Ag$_{3}$(HSeO$_{4}$)(SeO$_{4}$) (space group P1)
functional: r2SCAN
unit cell volume (14 atoms): 205.2 Å³
volume per atom: 14.66 Å³

In$_{3}$GaN$_{3}$As (space group Cm)
functional: GFN1-xTB (tight binding)
unit cell volume (Z = 2): 288.2 Å³
volume per atom: 18.01 Å³